Calculated properties

| Compound | Method | Volume of the unit cell (Z = 4) [Å³] | Volume per atom [Å³] |
|---|---|---|---|
| rock salt CaTe | revPBE | 268.5 | 33.56 |